We ran MACE-MPA-0 (machine-learned potential) on intermetallic HfZr3Mo6Cr2 [R3m] and found that its cell volume V (hexagonal axes, 36 atoms) is 627.9 Å³.
When K3H2Cl [P-3m1] is calculated with PBEsol+D3(BJ)-ATM, the cell volume V is 141.3 Å³ and the number of formula units Z is 1.
When the bismuth gallium oxide BiGaO4 [Cmmm] is calculated with DFT-HSE06, the volume of the unit cell is 139.6 Å³ and the number of atoms in the cell is 12.
We ran RPBE on CrB-type niobium monoboride and found that its volume of the conventional unit cell (8 atoms) is 92.84 Å³.
We ran DFT-r2SCAN on CsLi2PS4 [I-42m] and found that its unit-cell volume (Z = 2) is 388.8 Å³.
When the cadmium cobalt iodide Cd4CoI10 [I-4] is calculated with r2SCAN+U, the volume of the conventional unit cell (30 atoms) is 1903 Å³ and the volume per atom is 63.43 Å³.
We ran DFT-HSE06 on the lead hafnium titanium oxide Pb2HfTiO6 [P4mm] and found that its volume of the unit cell (10 atoms) is 136.0 Å³.
When Ag2HgGeO4 [Fmm2] is calculated with MACE-MPA-0 (machine-learned potential), the cell volume V (32 atoms) is 515.8 Å³.
We ran r2SCAN+rVV10 on the magnesium mercury selenide Mg3HgSe4 [P-43m] and found that its cell volume V (8 atoms) is 213.8 Å³.
We ran BEEF-vdW on PtSeTe [P-3m1] and found that its cell volume (6 atoms) is 146.1 Å³.
We ran DFT-r2SCAN on intermetallic ZrAu9 [C2/m] and found that its unit cell volume (Z = 2) is 357.0 Å³.
We ran DFT (LDA) on the lanthanum iridium germanide LaIrGe3 [I4mm] and found that its cell volume is 192.3 Å³ and its number of atoms in the cell is 10.
We ran PET-OMat-S (machine-learned potential) on Al4PAs3 [Pmm2] and found that its unit cell volume (8 atoms) is 182.7 Å³.
When caesium tetrachloromercurate (Cs2HgCl4) [Pnma] is calculated with HSE06+D3, the volume of the conventional unit cell (Z = 4) is 965.7 Å³ and the volume per atom is 34.49 Å³.
We ran DFT-PBE on NiCoB2 [Pmn21] and found that its conventional cell volume (Z = 2) is 63.47 Å³.
When Sr2AgAuPd2Si4 [C222] is calculated with HSEsol, the volume of the unit cell is 373.3 Å³ and the number of atoms in the cell is 20.
When Sr2CaF6 [Immm] is calculated with r2SCAN+D3(BJ)-ATM, the unit-cell volume (Z = 2) is 272.2 Å³.
We ran DFT-r2SCAN on intermetallic Zr2Nb3In [P4/mmm] and found that its cell volume (6 atoms) is 121.7 Å³.
When the barium ytterbium hafnium oxide Ba15YbHf16O48 [Cm] is calculated with r2SCAN0, the unit cell volume (160 atoms) is 2298 Å³ and the volume per atom is 14.36 Å³.
We ran DFT-r2SCAN on SrCaCrTcO6 [P2_1] and found that its volume of the unit cell is 229.6 Å³ and its number of atoms in the cell is 20.
We ran MS-B86bl on intermetallic NiPdAu2Sn8 [I4/mmm] and found that its unit cell volume (24 atoms) is 555.7 Å³.
When tetragonal potassium antimony hexafluoride [P4_2/mcm] is calculated with WC, the unit cell volume (Z = 2) is 281.7 Å³.
When Ba2Zn4Si3GeO14 [Pm] is calculated with DFT-r2SCAN, the unit cell volume is 343.9 Å³ and the number of formula units Z is 1.
We ran DFT-r2SCAN on NaCuAsO4 [I-4] and found that its conventional cell volume (Z = 2) is 193.1 Å³.